{"formula": "V6CoGe", "sg": "Pm-3", "xc": "r2SCAN meta-GGA", "DOS at E_F [per eV per atom]": 1.25}
{"formula": "LaNb3O9", "sg": "P21/m", "xc": "r2SCAN meta-GGA", "lanthanum 5d occupation number per atom": 1.0, "occupied La 5d band center relative to the valence band maximum [eV]": -2.59, "lanthanum 4f occupation number per atom": 0.2, "occupied La 4f band center relative to the valence band maximum [eV]": -1.57, "niobium 4d occupation number per atom": 2.5, "occupied Nb 4d band center relative to the valence band maximum [eV]": -3.39}
{"formula": "EuAg4In8", "sg": "I4/mmm", "xc": "r2SCAN meta-GGA", "interband imaginary permittivity ε″ at 0.5 eV": 97, "interband imaginary permittivity ε″ at 0.75 eV": 92, "interband imaginary permittivity ε″ at 1 eV": 80, "interband imaginary permittivity ε″ at 1.25 eV": 61, "interband imaginary permittivity ε″ at 1.5 eV": 42, "interband imaginary permittivity ε″ at 2 eV": 24}
{"formula": "RhPtSb2", "sg": "P-3m1", "xc": "r2SCAN meta-GGA", "ħω_p [eV]": 6.22, "rms electron group velocity at E_F [×10⁵ m/s]": 8.20, "ρ·λ [×10⁻¹⁶ Ω m²]": 10.8, "min. plasma freq. [eV]": 5.83, "ħω_p (max) [eV]": 6.41, "electrical resistivity times electron mean free path (ρ·λ) for transport along the best axis [×10⁻¹⁶ Ω m²]": 10.1}
{"formula": "MgZrRh", "sg": "Pnma", "xc": "r2SCAN meta-GGA", "unscreened free-electron (Drude) plasma energy [eV]": 3.42, "lowest principal unscreened plasma frequency [eV]": 2.64, "lowest bulk plasmon energy [eV]": 13.46, "total solar absorptance of an opaque surface [%]": 40, "luminous transmittance of a 10 nm thick film [%]": 23, "bandwidth of hyperbolic dispersion [eV]": 0.00}
{"formula": "Hf2Zn", "sg": "I4/mmm", "xc": "HSE06 hybrid DFT", "calculated bandgap energy [eV]": 0.00}
{"formula": "Y2CTe", "sg": "P63/mmc", "xc": "r²SCAN+rVV10", "mass density [g/cc]": 5.93, "cohesive energy (E_coh) [eV/atom]": 5.84, "density of states at the Fermi level [per eV per atom]": 0.095}
{"formula": "NiRhAs", "sg": "Pnma", "xc": "r2SCAN meta-GGA", "formation energy per atom [eV/atom]": -0.40}